First-principles data

CoNbTa (P4/mbm), superlattice period 1 + 1 by optPBE-vdW (remark: doubtful: it includes the strain energy of another functional's geometry) -> formation energy -0.22 eV/atom
CdNi6Y12 (Im-3) by r²SCAN -> formation energy -0.29 eV/atom
TaCa2NO3 (Cmcm) by SCAN (remark: doubtful: it includes the strain energy of another functional's geometry) -> formation energy -2.83 eV/atom
Zn2HgCdTe4 (P-42m) by vdW-DF-cx -> formation energy -0.25 eV/atom
Pd2Mg3Ca (P6/mmm) by r²SCAN -> formation energy -0.50 eV/atom
betaII-lithium manganese silicate by r²SCAN+U -> formation energy -2.63 eV/atom
Cu2FeMg (I-4m2) by r²SCAN -> formation energy 0.21 eV/atom
PtPdCa2H8 (C2/m) by RPA@r²SCAN -> formation energy -0.39 eV/atom
Mo2W2P5As3 (Cm) by optB88-vdW (remark: doubtful: it includes the strain energy of another functional's geometry) -> formation energy -0.27 eV/atom
SnSF2 (P-1) by r²SCAN+rVV10 -> formation energy -1.87 eV/atom
AlTaHf (P63/mmc) by vdW-DF -> formation energy -0.25 eV/atom
BaK3Rb2Br6 (C2/m) by r²SCAN+rVV10 -> formation energy -1.91 eV/atom
VRhPdS4 (Imma) by r²SCAN -> formation energy -0.71 eV/atom
α-quartz-type gallium arsenate by vdW-DF2 -> formation energy -1.50 eV/atom [experiment: formation enthalpy -240.6 kcal/mol, or -1.739 eV/atom (298 K)]
MoTaN2 (P321) by r²SCAN -> formation energy -0.83 eV/atom
AlInPt2Ti2 (P-6m2) by r²SCAN -> formation energy -0.79 eV/atom